germanium diphosphide (Pbam), absolute temperature 600 K by r²SCAN+rVV10 → cubic anharmonic force as a percentage of the harmonic force at classical thermal displacements 19, 4ph percentage of the scattering rate of heat-carrying modes 13, percent of lattice heat conduction due to interband phonon tunneling 1
AgZnInF₆ (P3̄1c), absolute temperature 300 K by r²SCAN → cubic anharmonic force as a percentage of the harmonic force at classical thermal displacements 24, 4ph percentage of the scattering rate of heat-carrying modes 18, percent of lattice heat conduction due to interband phonon tunneling 27
KMgTiCl₆ (C2/c), absolute temperature 300 K by r²SCAN+U+rVV10 → cubic anharmonic force as a percentage of the harmonic force at classical thermal displacements 23, 4ph percentage of the scattering rate of heat-carrying modes 17, percent of lattice heat conduction due to interband phonon tunneling 33
calcium phosphide (C2/m), absolute temperature 300 K by r²SCAN+rVV10 → cubic anharmonic force as a percentage of the harmonic force at classical thermal displacements 18, 4ph percentage of the scattering rate of heat-carrying modes 10, percent of lattice heat conduction due to interband phonon tunneling 13
Ba₂CaGa₂P₄ (C2/m), absolute temperature 600 K by r²SCAN+rVV10 → cubic anharmonic force as a percentage of the harmonic force at classical thermal displacements 28, 4ph percentage of the scattering rate of heat-carrying modes 11, percent of lattice heat conduction due to interband phonon tunneling 11
AuRhS₂ (R3̄m), absolute temperature 600 K by r²SCAN → cubic anharmonic force as a percentage of the harmonic force at classical thermal displacements 20, 4ph percentage of the scattering rate of heat-carrying modes 27, percent of lattice heat conduction due to interband phonon tunneling 0.00
Sr₂(SeO₄)F₂ (C2/c), absolute temperature 300 K by r²SCAN → cubic anharmonic force as a percentage of the harmonic force at classical thermal displacements 17, 4ph percentage of the scattering rate of heat-carrying modes 13, percent of lattice heat conduction due to interband phonon tunneling 16
C₂₂H₁₂MnO₈ (P1̄), absolute temperature 300 K by r²SCAN+rVV10 → cubic anharmonic force as a percentage of the harmonic force at classical thermal displacements 12, 4ph percentage of the scattering rate of heat-carrying modes 27, percent of lattice heat conduction due to interband phonon tunneling 38
kagome Fe₃Sn₂ (R3̄m), absolute temperature 300 K by r²SCAN → cubic anharmonic force as a percentage of the harmonic force at classical thermal displacements 18, 4ph percentage of the scattering rate of heat-carrying modes 7, percent of lattice heat conduction due to interband phonon tunneling 15
KCr₅S₈ (C2/m), absolute temperature 300 K by r²SCAN → cubic anharmonic force as a percentage of the harmonic force at classical thermal displacements 16, 4ph percentage of the scattering rate of heat-carrying modes 18, percent of lattice heat conduction due to interband phonon tunneling 5
Cu₂CdGeTe₂Se₂ (Fmm2), absolute temperature 300 K by r²SCAN+rVV10 → cubic anharmonic force as a percentage of the harmonic force at classical thermal displacements 22, 4ph percentage of the scattering rate of heat-carrying modes 17, percent of lattice heat conduction due to interband phonon tunneling 2
MgHgZn2Se4 (I-42m), at 300 K by r²SCAN+rVV10 → cubic anharmonic force as a percentage of the harmonic force at classical thermal displacements 23, 4ph percentage of the scattering rate of heat-carrying modes 25, percent of lattice heat conduction due to interband phonon tunneling 4
Ba₂SrTe₃ (P3̄m1), absolute temperature 600 K by r²SCAN+rVV10 → cubic anharmonic force as a percentage of the harmonic force at classical thermal displacements 28, 4ph percentage of the scattering rate of heat-carrying modes 24, percent of lattice heat conduction due to interband phonon tunneling 7
Sr₂GaGeN (P2₁/m), absolute temperature 300 K by r²SCAN → cubic anharmonic force as a percentage of the harmonic force at classical thermal displacements 19, 4ph percentage of the scattering rate of heat-carrying modes 7, percent of lattice heat conduction due to interband phonon tunneling 3
Cu₂Ti₃O₈ (C2/m), absolute temperature 300 K by r²SCAN → cubic anharmonic force as a percentage of the harmonic force at classical thermal displacements 16, 4ph percentage of the scattering rate of heat-carrying modes 16, percent of lattice heat conduction due to interband phonon tunneling 26
K4MgBr6 (R-3c), at 300 K by r²SCAN+rVV10 → cubic anharmonic force as a percentage of the harmonic force at classical thermal displacements 27, 4ph percentage of the scattering rate of heat-carrying modes 13, percent of lattice heat conduction due to interband phonon tunneling 35
Ti₂S (Pnnm), absolute temperature 600 K by r²SCAN → cubic anharmonic force as a percentage of the harmonic force at classical thermal displacements 20, 4ph percentage of the scattering rate of heat-carrying modes 9, percent of lattice heat conduction due to interband phonon tunneling 11
Tl₂PbHfS₄ (C2/c), absolute temperature 300 K by r²SCAN+rVV10 → cubic anharmonic force as a percentage of the harmonic force at classical thermal displacements 20, 4ph percentage of the scattering rate of heat-carrying modes 17, percent of lattice heat conduction due to interband phonon tunneling 22
Zn2V3O8 (C2/m), at 300 K by r²SCAN+U → cubic anharmonic force as a percentage of the harmonic force at classical thermal displacements 16, 4ph percentage of the scattering rate of heat-carrying modes 10, percent of lattice heat conduction due to interband phonon tunneling 14
Sr₃AsP (P2₁/c), absolute temperature 600 K by r²SCAN+rVV10 → cubic anharmonic force as a percentage of the harmonic force at classical thermal displacements 25, 4ph percentage of the scattering rate of heat-carrying modes 13, percent of lattice heat conduction due to interband phonon tunneling 31
ZnAlSbTe (R3m), at 600 K by r²SCAN+rVV10 → cubic anharmonic force as a percentage of the harmonic force at classical thermal displacements 27, 4ph percentage of the scattering rate of heat-carrying modes 26, percent of lattice heat conduction due to interband phonon tunneling 1
cobalt digermanide (Cmce), absolute temperature 300 K by r²SCAN → cubic anharmonic force as a percentage of the harmonic force at classical thermal displacements 18, 4ph percentage of the scattering rate of heat-carrying modes 5, percent of lattice heat conduction due to interband phonon tunneling 5
KEuIrH₆ (F4̄3m), absolute temperature 300 K by r²SCAN → cubic anharmonic force as a percentage of the harmonic force at classical thermal displacements 20
Cu2ZnO4 (R3m), at 600 K by r²SCAN → cubic anharmonic force as a percentage of the harmonic force at classical thermal displacements 27, 4ph percentage of the scattering rate of heat-carrying modes 9, percent of lattice heat conduction due to interband phonon tunneling 8